Calculated properties

compound & space group & case & functional & remark & result \\
\hline
CdAl₄As₄S & P1 & - & HSE06, on the structure from r2SCAN & - & optical dielectric constant ε∞ calculated with HSE06 7.75 \\
FrYbCl₃ & Pm3̄m & - & r2SCAN+rVV10 & - & number of electrons in occupied 5d states per Yb atom 1.0; occupied Yb 5d band center relative to the valence band maximum -6.39 eV; number of electrons in occupied 4f states per Yb atom 13.9; occupied Yb 4f band center relative to the valence band maximum -0.10 eV; number of electrons in occupied 3p states per Cl atom 5.5; occupied Cl 3p band center relative to the valence band maximum -6.00 eV \\
MgGeSe₂ & P3̄m1 & - & r2SCAN with spin–orbit coupling & The undoped crystal's own electrons and holes change the coefficient by 10 μV/K or more up to 10¹⁸ per cm³ at 900 K, and the second set's often at heavier doping and lower temperature too. Those values hang on the gap, and on giving electrons and holes the same relaxation time. r2SCAN usually makes a gap too narrow. HSE06 gives these bands a gap of 1.33 eV & thermopower S (undoped, T = 600 K) -454 μV K⁻¹; thermopower S (undoped, T = 900 K) -300 μV K⁻¹ \\
BaMoO4 & C2/m & (010) surface, ending in 2 O (out of MoO2) over Mo (out of MoO2) and Ba, from the bulk band edges & HSE & - & conduction band minimum below the vacuum level 3.16 eV \\
Ba₄PBiS & I4mm & - & ωB97X & - & theoretical Eg (direct) 4.798 eV \\
SmAu₂Si₂ & I4/mmm & - & r²SCAN & - & ε1 at 633 nm 4.1; imaginary part of the relative permittivity at 633 nm 17 \\
Ca₂InAl & Amm2 & - & r²SCAN & - & PDOS(EF) of calcium 3d orbitals per eV per atom of Ca 0.32; PDOS(EF) of indium 5s orbitals per eV per atom of In 0.027; PDOS(EF) of indium 5p orbitals per eV per atom of In 0.39; PDOS(EF) of aluminum 3p orbitals per eV per atom of Al 0.44 \\
Nb₃SBr₃Cl₄ & P3m1 & - & r2SCAN+rVV10 & - & repeat distance per layer in the bulk 6.21 Å; shortest interlayer contact distance d_min 3.46 Å \\
Tl₃IF₂ & P2₁/m & - & r2SCAN+rVV10 & - & shortest Tl–F bond length 2.45 Å; shortest Tl–I bond length 3.42 Å \\
Sr2InBi5 & Cmmm & - & HISS & doubtful: it relaxed to a cell whose proportions differ from the given one's by over 8% & cell volume per atom 31.1 A^3/atom \\
Ba₂SrO₃ & Immm & O-site N (NO), Wyck. 2d, x/a = 0.5, y/b = 0, z/c = 0.5 & HSE & - & acceptor ionization energy (0/-1) 2.18 eV; Ec − ε(0/-1) 1.36 eV \\
Fe₈Co₄GaGe₃ & P4̄3m & - & SevenNet-l3i5 (machine-learned potential) & - & Hill-averaged shear modulus GH 28.49 GPa; modulus of elasticity (Hill average) 80.05 GPa; C11 145.0 GPa; C12 138.4 GPa; C44 79.96 GPa; Poisson's ratio (Voigt–Reuss–Hill average) 0.405 \\
TaWO₅ & C2/c & - & HSE06, on the structure from r2SCAN+U & - & high-frequency relative permittivity 5.50 \\
Sr₄Mg₃Ga₂ & C2/m & - & r²SCAN & - & ΔEf -0.21 eV atom⁻¹ \\
MnCrAsO₆ & P4₂nm & - & r2SCAN+U and HSE06 & - & high-frequency relative permittivity 5.79; ionic dielectric constant ε_ion 8.71; refractive index 2.41; optical birefringence 0.200; electronic zero-frequency reflectivity R(0) 0.170; electronic part of the polarisability (αel) 12.4 Å³ per formula unit \\
RbKTl₂O₂ & Cm & - & r²SCAN & - & me* at 3° from [101̄] 0.35 m_0; me* along b 0.50 m_0; conduction-band effective mass at 25° from the normal to the (001) plane 0.51 m_0 \\